Calculated properties

[r2SCAN+rVV10] CmTlPo2 (space group No. 166): convex hull distance ΔE_hull = 0.0 meV atom⁻¹, cohesive energy (E_coh) = 3.75 eV atom⁻¹, density = 9.69 g/cm^3, total magnetic moment = 0.00 μB per formula unit, ΔH_f (incl. SOC) = -0.783 eV atom⁻¹
[r2SCAN+rVV10] Tl2SrPuS4 (space group No. 10): convex hull distance ΔE_hull = 37 meV atom⁻¹, cohesive energy (E_coh) = 4.29 eV atom⁻¹, density = 6.58 g/cm^3, ΔH_f (incl. SOC) = -1.427 eV atom⁻¹